K2Al(CO3)(PO4) [P21/m] was studied in HSE06, where its calculated least direct gap equals 6.94 eV and its calculated band gap with spin-orbit coupling equals 6.94 eV.
Within HSE06, SrLa₂F₈ [Cm] is found to have a calculated least direct gap of 9.03 eV and a calculated band gap with spin-orbit coupling of 8.93 eV.
C₉H₁₃F₆N₂O₂PRu [P1] was studied in HSE06, where its calculated least direct gap equals 4.57 eV and its calculated band gap with spin-orbit coupling equals 4.53 eV.
Sr₂NI [R-3m] was studied in HSE06, where its calculated least direct gap equals 2.89 eV.
Within HSE06, chalcopyrite MgSiP₂ is found to have a calculated least direct gap of 2.00 eV. Experimentally, it has a band gap of 2.03 eV (chalcopyrite).
Within HSE06, SrSn₂F₁₁ [Cmmm] is found to have a calculated least direct gap of 4.48 eV and a calculated band gap with spin-orbit coupling of 4.48 eV.
CoSn₂F₁₁ [Ibam] was studied in r2SCAN+U, where its calculated least direct gap equals 1.49 eV and its calculated band gap with spin-orbit coupling equals 1.47 eV.
ZnPo [F-43m] was studied in HSE06, where its calculated least direct gap equals 0.54 eV and its calculated band gap with spin-orbit coupling equals 0.00 eV.
PdC₁₀N₂H₈Cl₄ [P-1] was studied in r2SCAN+rVV10, where its calculated least direct gap equals 2.19 eV.
Within HSE06, Np2O2S [P-3m1] is found to have a calculated least direct gap of 2.09 eV.
Within HSE06, NaYO₂ [C2/c] is found to have a calculated least direct gap of 5.96 eV and a calculated band gap with spin-orbit coupling of 5.94 eV.
Within r2SCAN+rVV10, UI₃Br [Cmcm] is found to have a calculated least direct gap of 0.98 eV and a calculated band gap with spin-orbit coupling of 0.72 eV.
Within HSE06, SrEuVO₂Br₂ [I4mm] is found to have a calculated least direct gap of 2.39 eV.
Within HSE06, C₁₄H₁₂Br₂CoO₆ [C2/c] is found to have a calculated least direct gap of 2.88 eV.
Within HSE06, Cu₂MgSiTe₄ [I-42m] is found to have a calculated least direct gap of 1.65 eV, a calculated band gap with spin-orbit coupling of 1.34 eV and a calculated least direct gap with spin-orbit coupling of 1.42 eV.
TlAgTe₃ [C2/c] was studied in HSE06, where its calculated least direct gap equals 1.30 eV.
ZnInGaSe2S2 [P1] was studied in HSE06, where its calculated least direct gap equals 2.54 eV and its calculated band gap with spin-orbit coupling equals 2.48 eV.
Within HSE06, Sr₂PtHfO₆ [P2₁/c] is found to have a calculated least direct gap of 3.54 eV, a calculated band gap with spin-orbit coupling of 3.45 eV and a calculated least direct gap with spin-orbit coupling of 3.49 eV.
Within HSE06, ZnGa₂GeAs₄ [I-42m] is found to have a calculated least direct gap of 1.18 eV.
Within HSE06, Rb₂K₂BeAs₂ [R-3m] is found to have a calculated least direct gap of 1.51 eV and a calculated band gap with spin-orbit coupling of 1.42 eV.
KSc(CO₃)₂ [R-3] was studied in HSE06, where its calculated least direct gap equals 5.80 eV and its calculated band gap with spin-orbit coupling equals 5.80 eV.
Within r2SCAN, TlIr₂F₁₁ [Ibam] is found to have a calculated least direct gap of 0.08 eV and a calculated band gap with spin-orbit coupling of 0.07 eV.
C8H9NO6 [P-1] was studied in HSE06, where its calculated least direct gap equals 3.88 eV and its calculated band gap with spin-orbit coupling equals 3.83 eV.
Within r2SCAN+rVV10, BaAgSb [P6₃/mmc] is found to have a calculated least direct gap of 0.78 eV and a calculated band gap with spin-orbit coupling of 0.10 eV.